DFT results

According to r²SCAN, zinc-blende lithium bromide has an E(NaCl-type) − E(this structure) of 4 meV/atom.